| Formula | Symmetry | System | Method | Lattice thermal conductivity [W/(m K)] | kL (no isotope scattering) [W/(m K)] | Lattice thermal conductivity at a grain size of 100 nm [W/(m K)] | Lattice thermal diffusivity [mm²/s] | Isochoric volumetric heat capacity [MJ/(m³ K)] | Heat-capacity-weighted anharmonic phonon linewidth as a percentage of frequency |
|---|---|---|---|---|---|---|---|---|---|
| HoOCl | P4/nmm | at 600 K | r2SCAN | 2.6 | 2.6 | 2.4 | 1.1 | 2.40 | 5.4 |
| monoclinic Ca2O6TiZr | P2_1/c | temperature: 600 K | r2SCAN | 2.6 | 2.6 | 2.4 | 0.81 | 3.23 | 7.0 |